Calculated properties

WRh2Al3 in P4/mmm
functional: r2SCAN meta-GGA
volume of the conventional unit cell: 83.14 Å³
number of atoms in the cell: 6

Mg2GeSnO6 in R3
functional: rigid-ion Morse (force field)
cell volume (hexagonal axes): 319.8 Å³
number of atoms in the cell: 30

Mn2V3Pt2Ni3 in P4/mmm
functional: r2SCAN meta-GGA
remark: doubtful
cell volume V (Z = 1): 132.2 Å³

BaSb in P-6m2
functional: GGA-PBEsol
cell volume (4 atoms): 165.9 Å³

W6AlSi in Pm-3
functional: DFT-LDA
cell volume (Z = 1): 117.8 Å³
volume per atom: 14.73 Å³

NbSn2 in P6222
functional: r2SCAN meta-GGA
unit cell volume (Z = 3): 186.8 Å³

NbTe3Br6 in P1
functional: r2SCAN+rVV10
unit cell volume: 676.8 Å³
number of formula units Z: 2

Sr23Ca8CrO32 in P4/mmm
functional: r2SCAN0
unit cell volume: 1023 Å³
number of atoms in the cell: 64
volume per atom: 15.99 Å³

CaAuSn in F-43m
functional: r2SCAN meta-GGA
volume of the unit cell: 312.1 Å³
number of formula units Z: 4

YScCu in P4/nmm
functional: PET-OMAD-S (machine-learned potential)
unit-cell volume (Z = 2): 131.2 Å³

HfTa3Cr8 in P-4m2
functional: PET-OMat-S (machine-learned potential)
cell volume: 169.0 Å³
number of atoms in the cell: 12

InBSb2 in R3m
functional: PET-OMat-S (machine-learned potential)
volume of the unit cell (hexagonal axes): 311.6 Å³
number of formula units Z: 3
volume per atom: 25.96 Å³